## Ho<sub>4</sub>BaSi<sub>5</sub>O<sub>17</sub> (P2<sub>1</sub>/m)
r2SCAN results
density of states effective mass for electrons: 0.48 m_0
effective density of states in the conduction band at room temperature: 8.2e+18 cm^-3
energy separation to the next conduction band: 0.25 eV
effective hole mass: 15 m_0
density-of-states mass m<sub>d</sub>* for holes: 13 m_0
effective valence band density of states (300 K): 1.1e+21 cm^-3

## MnCsSbCl<sub>6</sub> (P312)
r2SCAN+U+rVV10 results
density of states effective mass for electrons: 2.1 m_0
effective density of states in the conduction band at room temperature: 7.9e+19 cm^-3
energy separation to the next conduction band of the same spin: 0.15 eV
separation between the spin-up and spin-down conduction band minima: 0.02 eV
effective hole mass: 33 m_0
density-of-states mass m<sub>d</sub>* for holes: 17 m_0

## C9H7CrO3 (P-1)
r2SCAN+rVV10 results
density of states effective mass for electrons: 12 m_0
effective density of states in the conduction band at room temperature: 1e+21 cm^-3
energy separation to the next conduction band: 1.28 eV
density-of-states mass m<sub>d</sub>* for holes: 21 m_0
effective valence band density of states (300 K): 2.4e+21 cm^-3
ΔE(VB1–VB2): 0.00 eV

## MgBa<sub>3</sub>Sb<sub>2</sub>O<sub>9</sub> (P-3m1)
r2SCAN results
density of states effective mass for electrons: 0.27 m_0
effective density of states in the conduction band at room temperature: 3.5e+18 cm^-3
energy separation to the next conduction band: 4.07 eV
effective hole mass: 2.1 m_0
density-of-states mass m<sub>d</sub>* for holes: 5.7 m_0
effective valence band density of states (300 K): 3.4e+20 cm^-3

## K4SI2 (I4/mmm)
r2SCAN+rVV10 results
density of states effective mass for electrons: 0.40 m_0
effective density of states in the conduction band at room temperature: 6.4e+18 cm^-3
energy separation to the next conduction band: 1.51 eV
effective hole mass: 1.6 m_0
density-of-states mass m<sub>d</sub>* for holes: 4.9 m_0
effective valence band density of states (300 K): 2.7e+20 cm^-3

## Am3TaO6 (P21/c)
r2SCAN results
density of states effective mass for electrons: 12 m_0
effective density of states in the conduction band at room temperature: 1.1e+21 cm^-3
energy separation to the next conduction band of the same spin: 0.00 eV
separation between the spin-up and spin-down conduction band minima: 0.90 eV
effective hole mass: 19 m_0
density-of-states mass m<sub>d</sub>* for holes: 16 m_0

## Al1 Bi3 Te6 (No. 36)
r2SCAN+rVV10 results
density of states effective mass for electrons: 0.71 m_0
effective density of states in the conduction band at room temperature: 1.5e+19 cm^-3
energy separation to the next conduction band: 0.00 eV
effective hole mass: 0.65 m_0
density-of-states mass m<sub>d</sub>* for holes: 1.8 m_0
effective valence band density of states (300 K): 6e+19 cm^-3

## FeMn<sub>3</sub>KO<sub>8</sub> (Cm)
r2SCAN+U results
density of states effective mass for electrons: 6.9 m_0
effective density of states in the conduction band at room temperature: 4.6e+20 cm^-3
energy separation to the next conduction band of the same spin: 0.04 eV
effective hole mass: 6.6 m_0
density-of-states mass m<sub>d</sub>* for holes: 8.6 m_0
effective valence band density of states (300 K): 6.4e+20 cm^-3

## barium amide (I4<sub>1</sub>/amd)
r2SCAN results
density of states effective mass for electrons: 0.49 m_0
effective density of states in the conduction band at room temperature: 8.7e+18 cm^-3
energy separation to the next conduction band: 1.76 eV
effective hole mass: 1.2 m_0
density-of-states mass m<sub>d</sub>* for holes: 8.0 m_0
effective valence band density of states (300 K): 5.7e+20 cm^-3

## SrMoF6 (R-3)
r2SCAN+U results
density of states effective mass for electrons: 9.4 m_0
effective density of states in the conduction band at room temperature: 7.3e+20 cm^-3
energy separation to the next conduction band of the same spin: 3.33 eV
separation between the spin-up and spin-down conduction band minima: 1.14 eV
effective hole mass: 18 m_0
density-of-states mass m<sub>d</sub>* for holes: 15 m_0

## CeRaN<sub>2</sub> (P6<sub>3</sub>/mmc)
r2SCAN results
density of states effective mass for electrons: 1.5 m_0
effective density of states in the conduction band at room temperature: 4.4e+19 cm^-3
energy separation to the next conduction band: 0.21 eV
effective hole mass: 1.1 m_0
density-of-states mass m<sub>d</sub>* for holes: 1.6 m_0
effective valence band density of states (300 K): 5.2e+19 cm^-3

## GaRaSiH (P3m1)
r2SCAN results
density of states effective mass for electrons: 1.4 m_0
effective density of states in the conduction band at room temperature: 4.3e+19 cm^-3
energy separation to the next conduction band: 1.20 eV
effective hole mass: 0.68 m_0
density-of-states mass m<sub>d</sub>* for holes: 1.4 m_0
effective valence band density of states (300 K): 4.4e+19 cm^-3

## V<sub>4</sub>SiSe<sub>4</sub>S<sub>4</sub> (F-43m)
r2SCAN results
density of states effective mass for electrons: 1.0 m_0
effective density of states in the conduction band at room temperature: 2.6e+19 cm^-3
energy separation to the next conduction band of the same spin: 0.35 eV
effective hole mass: 6.1 m_0
density-of-states mass m<sub>d</sub>* for holes: 9.3 m_0
effective valence band density of states (300 K): 7.1e+20 cm^-3

## AlLiRb<sub>2</sub>Sb<sub>2</sub> (Ibam)
r2SCAN+rVV10 results
density of states effective mass for electrons: 1.5 m_0
effective density of states in the conduction band at room temperature: 4.7e+19 cm^-3
energy separation to the next conduction band: 0.05 eV
effective hole mass: 1.3 m_0
density-of-states mass m<sub>d</sub>* for holes: 3.4 m_0
effective valence band density of states (300 K): 1.6e+20 cm^-3

## La2GeBr2 (R-3m)
r2SCAN+rVV10 results
density of states effective mass for electrons: 2.0 m_0
effective density of states in the conduction band at room temperature: 7.3e+19 cm^-3
energy separation to the next conduction band: 1.51 eV
effective hole mass: 1.7 m_0
density-of-states mass m<sub>d</sub>* for holes: 5.5 m_0
effective valence band density of states (300 K): 3.2e+20 cm^-3

## (NH<sub>4</sub>)<sub>2</sub>CuCl<sub>4</sub>·2H<sub>2</sub>O (P4<sub>2</sub>/mnm)
r2SCAN+rVV10 results
density of states effective mass for electrons: 13 m_0
effective density of states in the conduction band at room temperature: 1.1e+21 cm^-3
energy separation to the next conduction band of the same spin: 0.00 eV
separation between the spin-up and spin-down conduction band minima: 3.61 eV
effective hole mass: 5.6 m_0
density-of-states mass m<sub>d</sub>* for holes: 5.0 m_0

## PdBiAgSe<sub>3</sub> (P2<sub>1</sub>2<sub>1</sub>2<sub>1</sub>)
r2SCAN+rVV10 results
density of states effective mass for electrons: 0.72 m_0
effective density of states in the conduction band at room temperature: 1.5e+19 cm^-3
energy separation to the next conduction band: 0.34 eV
effective hole mass: 1.2 m_0
density-of-states mass m<sub>d</sub>* for holes: 3.8 m_0
effective valence band density of states (300 K): 1.9e+20 cm^-3

## Cd<sub>2</sub>Cs<sub>6</sub>O<sub>5</sub> (Cm)
r2SCAN+rVV10 results
density of states effective mass for electrons: 0.46 m_0
effective density of states in the conduction band at room temperature: 7.7e+18 cm^-3
energy separation to the next conduction band: 1.13 eV
effective hole mass: 6.6 m_0
density-of-states mass m<sub>d</sub>* for holes: 9.5 m_0
effective valence band density of states (300 K): 7.4e+20 cm^-3

## Bi<sub>3</sub>GdO<sub>4</sub>Cl<sub>4</sub> (Pmm2)
r2SCAN+rVV10 results
density of states effective mass for electrons: 0.35 m_0
effective density of states in the conduction band at room temperature: 5.2e+18 cm^-3
energy separation to the next conduction band of the same spin: 0.87 eV
effective hole mass: 1.6 m_0
density-of-states mass m<sub>d</sub>* for holes: 4.4 m_0
effective valence band density of states (300 K): 2.3e+20 cm^-3

## BaP10 (Cmc21)
r2SCAN results
density of states effective mass for electrons: 3.8 m_0
effective density of states in the conduction band at room temperature: 1.8e+20 cm^-3
energy separation to the next conduction band: 0.00 eV
effective hole mass: 1.0 m_0
density-of-states mass m<sub>d</sub>* for holes: 1.6 m_0
effective valence band density of states (300 K): 4.9e+19 cm^-3

## GaK<sub>2</sub>I<sub>3</sub> (Immm)
r2SCAN+rVV10 results
density of states effective mass for electrons: 1.8 m_0
effective density of states in the conduction band at room temperature: 5.8e+19 cm^-3
energy separation to the next conduction band: 0.23 eV
effective hole mass: 0.95 m_0
density-of-states mass m<sub>d</sub>* for holes: 4.5 m_0
effective valence band density of states (300 K): 2.4e+20 cm^-3

## InPbIO<sub>6</sub> (P312)
r2SCAN results
density of states effective mass for electrons: 0.52 m_0
effective density of states in the conduction band at room temperature: 9.5e+18 cm^-3
energy separation to the next conduction band: 2.63 eV
effective hole mass: 0.75 m_0
density-of-states mass m<sub>d</sub>* for holes: 1.1 m_0
effective valence band density of states (300 K): 3.1e+19 cm^-3

## strontium iron tungstate (P-1)
r2SCAN+U results
density of states effective mass for electrons: 3.0 m_0
effective density of states in the conduction band at room temperature: 1.3e+20 cm^-3
energy separation to the next conduction band of the same spin: 0.00 eV
effective hole mass: 18 m_0
density-of-states mass m<sub>d</sub>* for holes: 17 m_0
effective valence band density of states (300 K): 1.8e+21 cm^-3

## ULiK<sub>2</sub>Br<sub>6</sub> (Fm-3m)
r2SCAN+U results
density of states effective mass for electrons: 0.31 m_0
effective density of states in the conduction band at room temperature: 4.4e+18 cm^-3
energy separation to the next conduction band of the same spin: 0.17 eV
separation between the spin-up and spin-down conduction band minima: 0.03 eV
effective hole mass: 39 m_0
density-of-states mass m<sub>d</sub>* for holes: 15 m_0